Calculated properties

Crystal	Space group	Method	Result
tetragonal Pb$_{2}$ZnSnTe$_{4}$	No. 99	vdW-DF3-opt2	unit cell volume 251.1 Å³; number of formula units Z 1; volume per atom 31.39 Å³
monoclinic RuCo$_{2}$NiSi$_{8}$	No. 12	GFN1-xTB (tight binding)	unit cell volume (Z = 2) 349.6 Å³
trigonal Sn$_{3}$Zn$_{3}$Se$_{5}$Te	No. 156	SevenNet-0 (machine-learned potential)	unit cell volume 368.6 Å³; number of atoms in the cell 12; volume per atom 30.72 Å³
tetragonal KNb$_{4}$O$_{6}$	No. 123	r2SCAN	unit cell volume 141.9 Å³; number of formula units Z 1
AuCu3-type ScIn$_{3}$	No. 221	PBE	unit cell volume 93.65 Å³; number of formula units Z 1; volume per atom 23.41 Å³
hexagonal HfZrN$_{2}$	No. 187	PBEsol	unit cell volume 46.28 Å³; number of atoms in the cell 4; volume per atom 11.57 Å³
orthorhombic CuBiTiS$_{4}$	No. 74	PBEsol	unit cell volume (28 atoms) 564.1 Å³; volume per atom 20.15 Å³
TlFeCO4	P4/nmm	r²SCAN+U	unit cell volume 217.7 Å³; number of formula units Z 2; volume per atom 15.55 Å³
tetragonal YNbO$_{4}$	-	r2SCAN	unit cell volume 296.6 Å³; number of formula units Z 4
monoclinic HfZr$_{2}$BC	No. 15	PET-OMAD-S (machine-learned potential)	unit cell volume 318.2 Å³; number of formula units Z 4
rhombohedral Cs$_{2}$CdS$_{2}$O$_{6}$	No. 166	SevenNet-l3i5+D3(BJ) (machine-learned potential)	unit cell volume (hexagonal axes) 595.6 Å³; number of atoms in the cell 33; volume per atom 18.05 Å³
orthorhombic TaMo	No. 65	EAM (force field)	unit cell volume (4 atoms) 66.55 Å³
trigonal Sn$_{2}$PbSi	No. 156	PET-MAD-S 1.6 (machine-learned potential)	unit cell volume 130.6 Å³; number of formula units Z 1; volume per atom 32.65 Å³
IrSi2	Pnnm	TM	unit cell volume (6 atoms) 91.41 Å³
tetragonal Na$_{2}$MoTcO$_{6}$	No. 87	r2SCAN	unit cell volume 225.2 Å³; number of atoms in the cell 20
trigonal Sm$_{2}$Cd$_{7}$	No. 164	r2SCAN	unit cell volume 209.9 Å³; number of atoms in the cell 9